DFT (r2SCAN) predicts that Ti5VZn2 [I4/mmm] has a d ln μ/d ln V of the magnetic moment μ of 1.62.

DFT (r2SCAN) gives CoAuSn2 [P-3m1] a lattice parameter a of 4.089 Å and a unit-cell edge length c of 5.323 Å.

DFT (r2SCAN) predicts that Ac2BiIrO8 [P-1] has a per-atom electron population of the occupied Bi(6s) states of 1.1, a centre of gravity of the occupied Bi 6s states with respect to the top of the valence band of -9.02 eV, a per-atom electron population of the occupied Bi(6p) states of 1.1, a centre of gravity of the occupied Bi 6p states with respect to the top of the valence band of -4.47 eV, a per-atom electron population of the occupied Ac(6d) states of 1.0 and a centre of gravity of the occupied Ac 6d states with respect to the top of the valence band of -3.06 eV.

DFT (r2SCAN) predicts that Ti4PtN2 [Cmcm] has a Bader volume averaged over Ti sites of 9.6 Å^3, a Bader volume averaged over Pt sites of 25.0 Å^3 and a Bader volume averaged over N sites of 12.0 Å^3.

DFT (r2SCAN) predicts that Fe5ZrO8 [R3m] has a formation energy from the elements of -1.93 eV per atom.

DFT (r2SCAN) gives MgIr3Si7 [R-3c] a mean phonon frequency ⟨ω⟩ for Mg atoms of 160 cm⁻¹, a mean phonon frequency ⟨ω⟩ for Ir atoms of 147 cm⁻¹ and a mean phonon frequency ⟨ω⟩ for Si atoms of 310 cm⁻¹.

r2SCAN+rVV10 shifted to the HSE06 gap gives TiSnF6 [P2/c] a long-wavelength index of refraction of 1.69, an ε∞ of 2.84, an index of refraction n for 589 nm light of 1.72, a double refraction at long wavelengths of 0.050, a birefringence value (Δn) at λ = 589 nm of 0.050 and an Abbe's number of 28.

Boltzmann equation in PET-MAD, on a structure that the potential relaxed and DFT didn't gives Ag2MgPtS4 [C2/m] (temperature: 300) a mean lattice thermal conductivity κL at 300 K (BTE, machine learning potential) of 6.43 W m⁻¹ K⁻¹, a lattice contribution to the thermal conductivity at 300 K, maximum over all directions (Boltzmann transport, machine-learnt potential) of 7.96 W m⁻¹ K⁻¹, a min. principal κL (300 K, BTE, MLIP) of 3.63 W m⁻¹ K⁻¹, a ratio of κL along the most conductive direction to that along the least conductive at 300 K (Boltzmann transport, ML interatomic potential) of 2.19, an average lattice thermal conductivity without isotope scattering at 300 K from the Boltzmann transport equation with a machine-learned interatomic potential of 6.50 W m⁻¹ K⁻¹ and a mean ratio of phonon linewidth to phonon frequency at 300 K from the Boltzmann equation with MLIP force constants of 2.28 %.

HSE06 with spin–orbit coupling predicts that mobile electrons in Ta9VO25 [I-4] has a max. power factor/τ (T = 300 K) of 5.2 ×10¹⁰ W/(m K² s), a max. power factor/τ (T = 600 K) of 7.5 ×10¹⁰ W/(m K² s) and a max. power factor/τ (T = 900 K) of 9.8 ×10¹⁰ W/(m K² s).

DFT (r2SCAN) predicts that CaB2S4 [Cc] has an elastic constant C11 of 52.7 GPa, an elastic constant C12 of 27.2 GPa, an elastic constant C13 of 22.8 GPa, an elastic constant C22 of 50.8 GPa, an elastic constant C23 of 25.2 GPa and an elastic constant C33 of 92.8 GPa.

DFT (r2SCAN) gives FeRh3Pt12 [P4/mmm] an orbital-resolved DOS at EF for Fe 3d (eV⁻¹ per Fe atom) of 0.58, an orbital-resolved DOS at EF for Rh 4d (eV⁻¹ per Rh atom) of 1.77 and an orbital-resolved DOS at EF for Pt 5d (eV⁻¹ per Pt atom) of 0.99.

r2SCAN+rVV10 predicts that amorphous Ga21Te79 has a density ρ of 5.510 g cm⁻³, a tensile modulus of 21.985 GPa, an average CN of 2.745, an avg. bond length of 2.730 Å and a formation energy per atom (E_form) of -0.101 eV per atom.

DFT (r2SCAN) predicts that Li3Pt2Si [I41/amd] has a mean Bader charge on lithium atoms of 0.85 e, a mean Bader charge on platinum atoms of -1.59 e and a mean Bader charge on silicon atoms of 0.63 e.

r2SCAN with spin–orbit coupling predicts that p-type transport in Ga4GeSb2Te [I-42m] (remark: The undoped crystal's own electrons and holes change the coefficient by 10 μV/K or more up to 10¹⁸ per cm³ at 600 K and up to 10¹⁹ at 900 K, and the second set's often at heavier doping and lower temperature too. Those values, of which some even have their sign reversed, hang on the gap, and on giving electrons and holes the same relaxation time. r2SCAN usually makes a gap too narrow. HSE06 gives these bands a gap of 0.74 eV) has a max. power factor/τ (T = 300 K) of 5.1 ×10¹⁰ W/(m K² s), a max. power factor/τ (T = 600 K) of 19 ×10¹⁰ W/(m K² s) and a max. power factor/τ (T = 900 K) of 40 ×10¹⁰ W/(m K² s).

r2SCAN+rVV10 with HSE06 band edges predicts that tetragonal CuMnAs(001) deposited on cubic CdS(100) (remark: this method failed a lab check: a barrier's change between two metals on one substrate) has an electron Schottky barrier of 0.87 eV and a hole Schottky barrier of 1.24 eV.

DFT (r2SCAN) predicts that LaNb7O19 [P321] has a dominant Raman mode frequency of 143 cm⁻¹, an area percentage of the strongest Raman peak of 10, a Raman scattering efficiency of the most intense mode of 270 ×10⁻⁹ per cm per sr, a total Raman scattering efficiency S of 2800 ×10⁻⁹ per cm per sr and an average electronic permittivity εel of 5.85.

DFT (r2SCAN) predicts that La2FeSn4 [Amm2] has a formation energy from the elements of -0.57 eV per atom.

r2SCAN shifted to the HSE06 gap predicts that Na4CuPoO6 [C2/c] has a theoretical offset of the absorption onset above the band gap of 0.69 eV, a direct-transition absorption onset at α = 10 × 10⁴ cm⁻¹ of 3.74 eV, an absorption coefficient at 589 nm from direct transitions of 0.00 per μm and a theoretical maximum power conversion efficiency of a 0.5 μm thick solar cell from direct absorption of 4.9 %.

r2SCAN with spin–orbit coupling gives p-type transport in zircon-type DyVO4 a max. power factor/τ (T = 300 K) of 16 ×10¹⁰ W/(m K² s), a max. power factor/τ (T = 600 K) of 40 ×10¹⁰ W/(m K² s) and a max. power factor/τ (T = 900 K) of 54 ×10¹⁰ W/(m K² s).

DFT (r2SCAN) gives Y2IrPt3Ge4 [P-4m2] a bulk resistivity times mean free path along the axis where the product is largest of 14.8 ×10⁻¹⁶ Ω m².

r2SCAN with spin–orbit coupling gives MnV2O6 [C2/m] a magnetocrystalline anisotropy energy per unit volume of 0.027 MJ/m³, a magnetic anisotropy energy (MAE) of 0.019 meV per magnetic atom and a spin-only saturation magnetization μ₀M_s of 0.50 T.

hybrid DFT (HSE06) gives MnCrSb2O8 [Cmmm] a theoretical lowest direct bandgap of 2.88 eV and a theoretical band gap including spin-orbit coupling of 2.85 eV.

DFT (r2SCAN) gives the (010) facet of Na2Er2B2TeO10 [P21/c] (remark: 4f levels left out) a surface ionisation energy of 5.84 eV.

r2SCAN+U predicts that silver hollandite (AgMn4O8) has an orbital-resolved DOS at EF for Ag 4d (eV⁻¹ per Ag atom) of 0.061, an orbital-resolved DOS at EF for Mn 3d (eV⁻¹ per Mn atom) of 0.58 and an orbital-resolved DOS at EF for O 2p (eV⁻¹ per O atom) of 0.20.